First-principles data

## NiSeS (P213)
r2SCAN meta-GGA results
bulk over shear modulus: 1.37
longitudinal sound speed: 5.46 km/s
transverse sound speed: 3.32 km/s
mean sound speed: 3.67 km/s
Debye temperature: 426 K
minimum lattice thermal conductivity: 1.0 W/(m K)

## Ba4Au3Ge20 (Pm-3n)
r2SCAN meta-GGA results
remark: metallic, and in good metals electrons carry most of the heat
bulk over shear modulus: 2.17
longitudinal sound speed: 3.97 km/s
transverse sound speed: 2.12 km/s
mean sound speed: 2.37 km/s
Debye temperature: 246 K
minimum lattice thermal conductivity: 0.55 W/(m K)
expt.: Debye temperature = 235 K (type-I clathrate, diffraction, single-crystal XRD ADPs)

## Sr7H12Cl2 (P-6)
r2SCAN meta-GGA results
bulk over shear modulus: 1.40
longitudinal sound speed: 4.82 km/s
transverse sound speed: 2.91 km/s
mean sound speed: 3.22 km/s
Debye temperature: 380 K
minimum lattice thermal conductivity: 0.93 W/(m K)

## Mg-Al compound MgAl2 (Fd-3m)
r2SCAN meta-GGA results
remark: metallic, and in good metals electrons carry most of the heat
bulk over shear modulus: 1.94
longitudinal sound speed: 7.04 km/s
transverse sound speed: 3.89 km/s
mean sound speed: 4.34 km/s
Debye temperature: 489 K
minimum lattice thermal conductivity: 1.2 W/(m K)